First-principles data

r2SCAN predicts that ScIrPdGa (F-43m) has a volume of 15.5 Å³ per atom.